DFT results

Within DFT-PBEsol, V4CrTe4 (space group I4/m) is found to have a cell volume of 349.7 Å³ and a number of atoms in the cell of 18.
ZnTi2GeS6 (space group P-1) was studied in r2SCAN+rVV10, where its cell volume equals 391.6 Å³ and its number of atoms in the cell equals 20.
Within DFT-PBE, Ga5PAs2Sb2 (space group Imm2) is found to have a cell volume of 509.4 Å³, a number of formula units Z of 2 and a volume per atom of 25.47 Å³.
Ti6In2N (space group P-3m1) was studied in DFT-r2SCAN, where its cell volume equals 146.1 Å³, its number of formula units Z equals 1 and its volume per atom equals 16.23 Å³.
Cu2InAlSe4 (space group I-4) was studied in DFT-PBEsol, where its cell volume equals 363.2 Å³ and its number of formula units Z equals 2.
lithium pertechnetate (space group Cmcm) was studied in BLYP, where its cell volume (24 atoms) equals 353.9 Å³ and its volume per atom equals 14.74 Å³.
Within r2SCAN+D3(BJ)-ATM, Zn3SSe2 (space group P3m1) is found to have a cell volume (12 atoms) of 257.1 Å³.
Li2GeWO6 (space group R3) was studied in r2SCAN+rVV10, where its cell volume (hexagonal axes, Z = 3) equals 303.0 Å³ and its volume per atom equals 10.10 Å³.
Within PET-OMat-S (machine-learned potential), Ba2InBi5 (space group I4mm) is found to have a cell volume (16 atoms) of 557.6 Å³.
C17H16O (space group P2_1) was studied in r2SCAN+rVV10, where its cell volume (68 atoms) equals 579.4 Å³.
Within DFT-r2SCAN, Cu2HgSnS4 (space group I-42m) is found to have a cell volume (Z = 2) of 341.3 Å³ and a volume per atom of 21.33 Å³.
ScCuO2 (space group C2/m) was studied in DFT-r2SCAN, where its cell volume (8 atoms) equals 102.6 Å³.
ScIrGe2 (space group Pnma) was studied in DFT-r2SCAN, where its cell volume (16 atoms) equals 267.0 Å³.
α-strontium cyanamide was studied in r2SCAN+rVV10, where its cell volume equals 262.6 Å³ and its number of atoms in the cell equals 16.
BaNd2Ti3O10 (space group P2_1/m) was studied in DFT-PBE, where its cell volume (Z = 4) equals 856.3 Å³.
Within DFT-r2SCAN, Be4SiO6 (space group C222) is found to have a cell volume (Z = 2) of 172.3 Å³ and a volume per atom of 7.830 Å³.
scheelite strontium tungstate was studied in DFT-r2SCAN, where its cell volume equals 352.0 Å³ and its number of atoms in the cell equals 24.
Zr2Ga (space group I4/mcm) was studied in optB88-vdW, where its cell volume (12 atoms) equals 243.7 Å³ and its volume per atom equals 20.31 Å³.
MoIrCuAl6 (space group I4mm) was studied in PET-MAD-S 1.6 (machine-learned potential), where its cell volume (Z = 2) equals 307.4 Å³.
Within r2SCAN+rVV10, Rb3CaSn2Cl9 (space group P-3m1) is found to have a cell volume of 487.8 Å³, a number of formula units Z of 1 and a volume per atom of 32.52 Å³.
Within DFT-PBEsol, Cd3Zn2S3Te2 (space group Cm) is found to have a cell volume of 514.0 Å³ and a number of formula units Z of 2.
HgCdO2 (space group R-3m) was studied in DFT-PBEsol, where its cell volume (hexagonal axes, 12 atoms) equals 195.0 Å³.
Ba6Pt5O15 (space group R32) was studied in DFT-PBEsol, where its cell volume (hexagonal axes, 78 atoms) equals 1193 Å³.
Cu3Fe4(PO4)6 (space group P-1) was studied in r2SCAN+U, where its cell volume equals 406.6 Å³ and its number of atoms in the cell equals 37.
Within AM05, AgAlSiSe4 (space group I-4) is found to have a cell volume (Z = 2) of 339.8 Å³.
Within DFT-PBEsol, Cs2CuGaCl6 (space group P-3m1) is found to have a cell volume of 265.1 Å³ and a number of atoms in the cell of 10.
La2PtSi2 (space group Cmcm) was studied in DFT-r2SCAN, where its cell volume equals 476.6 Å³ and its number of atoms in the cell equals 20.
Within r2SCAN+D3, calcium selenogallate (space group I-4) is found to have a cell volume of 361.6 Å³ and a number of atoms in the cell of 14.
ZrNbMo4 (space group P-3m1) was studied in DFT-HSE06, where its cell volume equals 99.62 Å³, its number of formula units Z equals 1 and its volume per atom equals 16.60 Å³.
CdTlSb (space group Pnma) was studied in r2SCAN+rVV10, where its cell volume equals 344.2 Å³ and its number of atoms in the cell equals 12.
Within DFT-r2SCAN, Zn4GeSiO8 (space group P3m1) is found to have a cell volume of 153.4 Å³, a number of formula units Z of 1 and a volume per atom of 10.96 Å³.
Within MACE-MPA-0 (machine-learned potential), Pb2CdSnSe4 (space group R3m) is found to have a cell volume (hexagonal axes) of 667.5 Å³ and a number of formula units Z of 3.